Task: estimate the r2SCAN+U+rVV10 result for CrRb2CsCl6 [P21/c].
Answer: Cr–Cl nearest-neighbor distance 2.36 Å, Rb–Cl nearest-neighbor distance 3.20 Å and Cs–Cl nearest-neighbor distance 3.31 Å

Q: What does r²SCAN give for Pt7TaSr2P3 [I-4m2]?
A: The Pt–P nearest-neighbor distance is 2.36 Å, the closest Pt–Pt contact distance is 2.78 Å, the Ta–Pt nearest-neighbor distance is 2.78 Å and the Sr–P nearest-neighbor distance is 3.07 Å.

Q: What does HSE06 with spin–orbit coupling give for n-type carriers in SnZnCu2Se3S [P1]?
A: The Seebeck coefficient at 600 K and a carrier concentration of 1e+18 cm⁻³ is -322 μV/K, the Seebeck coefficient at 600 K and a carrier concentration of 1e+19 cm⁻³ is -150 μV/K and the Seebeck coefficient at 600 K and a carrier concentration of 1e+20 cm⁻³ is -87 μV/K.

Task: estimate the WC result for PdSr3Ba2 [C2/m].
Answer: mean density of states in a window of roughly ±0.4 eV centred on EF 0.869 states/eV per atom

Q: What does TM give for NiSrO3 [Pm-3m]?
A: The mean density of states in a window of roughly ±0.4 eV centred on EF is 0.958 states/eV per atom and the largest single-site spin moment (m_max) is 0.537 μ_B.

Q: What does r²SCAN give for InAu6Cu2 [C2/m]?
A: The average partial charge on copper by Bader partitioning is 0.35 e, the average partial charge on gold by Bader partitioning is -0.26 e and the average partial charge on indium by Bader partitioning is 0.85 e.

Q: What does PBEsol give for Ta3Nb2CrC6 [P3m1] (-4.5% uniaxial strain along [1-100])?
A: The volume per atom is 10 A^3/atom.

Task: estimate the r2SCAN+rVV10 result for the neutral S vacancy (VS) in ordered Sb2Se2.25S0.75 [P-1] (2i site at (0.4, 0.38, 0.05), S-rich conditions).
Answer: unrelaxed formation energy E_f 1.95 eV and change in total magnetic moment 0.0 μ_B